Simulation summary

SnGeSi2O8 (P1) | PBE | unit cell volume (12 atoms): 181.7 Å³
ZnRh$_2$O$_4$ spinel | PBE | volume of the conventional unit cell: 638.4 Å³ | number of formula units Z: 8
Bi1 Mo2 O7 (P2/c, No. 13) | r²SCAN | unit cell volume: 266.6 Å³ | number of formula units Z: 2
La1 Si3 (Pmmn, No. 59) | HSE12s | unit cell volume: 156.4 Å³ | number of formula units Z: 2